{"formula": "SnZnSe2", "sg": "R3m", "case": "at 4 GPa", "xc": "r2SCAN+D3(BJ)", "cell volume per atom [Å^3/atom]": 24.4}
{"formula": "amorphous Zn56In24Si20 oxide", "xc": "r2SCAN+rVV10", "remark": "a learned potential made the glass", "mass density (ρ) [g/cm³]": 5.193, "Young's modulus of elasticity [GPa]": 85.687, "mean cationic coordination number ⟨CN⟩": 4.486, "average bond length [angstrom]": 1.968, "formation energy E_f [eV atom⁻¹]": -1.971}
{"formula": "La3BeVS7", "sg": "P63", "case": "(11-20) surface, ending in LaS2 over half a plane of S and La and, on the other side, ending in half a plane of S over La", "xc": "DFT (r2SCAN)", "averaged surface energy E_surf [J/m2]": 0.70, "azimuthally averaged mean surface stress (tensile > 0) [N/m]": 0.2}
{"formula": "K2(H2O2)(C2O4)", "sg": "C2/c, monoclinic", "xc": "hybrid DFT (HSE06)", "calculated smallest direct band-gap energy E_g,dir [eV]": 5.41, "calculated energy gap including spin-orbit interaction [eV]": 5.38}